First-principles data

| Compound | Space group | Method | Result |
|---|---|---|---|
| Y2NiPd3Al4 | No. 115 | r2SCAN meta-GGA | interband part of Im ε(ω) at a photon energy of 3 eV 5.6; interband part of Im ε(ω) at a photon energy of 5 eV 6.8 |
| CuAg2In2 | C2/c | r2SCAN meta-GGA | interband part of Im ε(ω) at a photon energy of 0.5 eV 92; interband part of Im ε(ω) at a photon energy of 0.75 eV 74; interband part of Im ε(ω) at a photon energy of 1 eV 67; interband part of Im ε(ω) at a photon energy of 1.25 eV 56; interband part of Im ε(ω) at a photon energy of 1.5 eV 46; interband part of Im ε(ω) at a photon energy of 2 eV 22 |
| SrCu2ZnAl | No. 44 | r2SCAN meta-GGA | interband part of Im ε(ω) at a photon energy of 0.5 eV 44; interband part of Im ε(ω) at a photon energy of 0.75 eV 39; interband part of Im ε(ω) at a photon energy of 1 eV 39; interband part of Im ε(ω) at a photon energy of 1.25 eV 32; interband part of Im ε(ω) at a photon energy of 1.5 eV 23; interband part of Im ε(ω) at a photon energy of 2 eV 13 |
| Mg5Au4Zn2 | No. 12 | r2SCAN meta-GGA | interband part of Im ε(ω) at a photon energy of 0.5 eV 84; interband part of Im ε(ω) at a photon energy of 0.75 eV 65; interband part of Im ε(ω) at a photon energy of 1 eV 48; interband part of Im ε(ω) at a photon energy of 1.25 eV 36; interband part of Im ε(ω) at a photon energy of 1.5 eV 27; interband part of Im ε(ω) at a photon energy of 2 eV 20 |
| Sc5Pt4In | No. 123 | r2SCAN meta-GGA | interband part of Im ε(ω) at a photon energy of 0.5 eV 40; interband part of Im ε(ω) at a photon energy of 0.75 eV 16; interband part of Im ε(ω) at a photon energy of 1 eV 15; interband part of Im ε(ω) at a photon energy of 1.25 eV 14; interband part of Im ε(ω) at a photon energy of 1.5 eV 12; interband part of Im ε(ω) at a photon energy of 2 eV 8.8 |
| Sr3MgAl | No. 63 | r2SCAN meta-GGA | interband part of Im ε(ω) at a photon energy of 0.5 eV 82; interband part of Im ε(ω) at a photon energy of 0.75 eV 41; interband part of Im ε(ω) at a photon energy of 1 eV 24; interband part of Im ε(ω) at a photon energy of 1.25 eV 20; interband part of Im ε(ω) at a photon energy of 1.5 eV 16; interband part of Im ε(ω) at a photon energy of 2 eV 7.5 |
| Au2Se | No. 129 | r2SCAN+rVV10 | interband part of Im ε(ω) at a photon energy of 3 eV 12; interband part of Im ε(ω) at a photon energy of 5 eV 10 |
| Sr3Ag2Ga7 | No. 166 | r2SCAN meta-GGA | interband part of Im ε(ω) at a photon energy of 0.5 eV 87; interband part of Im ε(ω) at a photon energy of 0.75 eV 54; interband part of Im ε(ω) at a photon energy of 1 eV 45; interband part of Im ε(ω) at a photon energy of 1.25 eV 31; interband part of Im ε(ω) at a photon energy of 1.5 eV 26; interband part of Im ε(ω) at a photon energy of 2 eV 19 |
| PdIn2Sn2 | No. 141 | r2SCAN meta-GGA | interband part of Im ε(ω) at a photon energy of 0.5 eV 141; interband part of Im ε(ω) at a photon energy of 0.75 eV 68; interband part of Im ε(ω) at a photon energy of 1 eV 47; interband part of Im ε(ω) at a photon energy of 1.25 eV 48; interband part of Im ε(ω) at a photon energy of 1.5 eV 45; interband part of Im ε(ω) at a photon energy of 2 eV 29 |
| EuZrAs2 | No. 166 | r2SCAN meta-GGA | interband part of Im ε(ω) at a photon energy of 3 eV 7.9; interband part of Im ε(ω) at a photon energy of 5 eV 10 |
| Sc4PdAl12 | Im-3m | r2SCAN meta-GGA | interband part of Im ε(ω) at a photon energy of 3 eV 17; interband part of Im ε(ω) at a photon energy of 5 eV 10 |
| Y2NiZnC | P4/mmm | r2SCAN meta-GGA | interband part of Im ε(ω) at a photon energy of 3 eV 8.7; interband part of Im ε(ω) at a photon energy of 5 eV 5.3 |
| HfCu2 | No. 139 | r2SCAN meta-GGA | interband part of Im ε(ω) at a photon energy of 3 eV 12; interband part of Im ε(ω) at a photon energy of 5 eV 12 |
| Zr2BiSb | No. 194 | r2SCAN+rVV10 | interband part of Im ε(ω) at a photon energy of 0.5 eV 45; interband part of Im ε(ω) at a photon energy of 0.75 eV 37; interband part of Im ε(ω) at a photon energy of 1 eV 31; interband part of Im ε(ω) at a photon energy of 1.25 eV 25; interband part of Im ε(ω) at a photon energy of 1.5 eV 25; interband part of Im ε(ω) at a photon energy of 2 eV 15 |
| Zr6RhZn | No. 148 | r2SCAN meta-GGA | interband part of Im ε(ω) at a photon energy of 3 eV 13; interband part of Im ε(ω) at a photon energy of 5 eV 8.5 |
| Cu2PSe4 | No. 121 | r2SCAN meta-GGA | interband part of Im ε(ω) at a photon energy of 3 eV 3.4; interband part of Im ε(ω) at a photon energy of 5 eV 5.3 |